First-principles data

When Cu$_{2}$BeSnTe$_{4}$ in #82 is calculated with HSEsol, the conventional cell volume is 420.5 Å³ and the number of atoms in the cell is 16.
We ran DFT-PBEsol on ordered Mo0.5W0.5TiSi2 in Pmm2, orthorhombic and found that its conventional cell volume is 116.4 Å³, its number of atoms in the cell is 8 and its volume per atom is 14.55 Å³.
We ran MACE-MPA-0 (machine-learned potential) on matlockite-type BaFBr in P4/nmm and found that its conventional cell volume is 159.4 Å³ and its number of formula units Z is 2.
When TaNb$_{2}$ in #65 is calculated with DFT-HSE06, the conventional cell volume is 215.1 Å³ and the number of atoms in the cell is 12.
We ran DFT-r2SCAN on Mg2Zn3Se3TeS in Cm and found that its conventional cell volume is 490.7 Å³ and its number of formula units Z is 2.
We ran DFT-r2SCAN on B2 MgAu in Pm-3m and found that its conventional cell volume is 35.00 Å³ and its number of formula units Z is 1.
When CaGeSeO$_{6}$ in #149 is calculated with HISS+SOC, the conventional cell volume is 102.3 Å³ and the number of formula units Z is 1.
We ran r²SCAN+rVV10 on La$_{2}$SnTe in #15 and found that its conventional cell volume (32 atoms) is 1116 Å³.
When CdZnTe2 in P3m1 is calculated with PET-OMat-S+D3(BJ) (machine-learned potential), the conventional cell volume is 251.1 Å³ and the number of formula units Z is 2.
We ran DFT-PBEsol on NaH$_{4}$PO$_{5}$ in #11 and found that its conventional cell volume is 210.0 Å³, its number of formula units Z is 2 and its volume per atom is 9.546 Å³.
When In$_{2}$Al$_{2}$NSb$_{3}$ in #25 is calculated with MS1, the conventional cell volume is 208.9 Å³ and the number of atoms in the cell is 8.
When Zr$_{4}$CN in #65 is calculated with DFT-PBEsol, the conventional cell volume is 194.1 Å³ and the number of formula units Z is 2.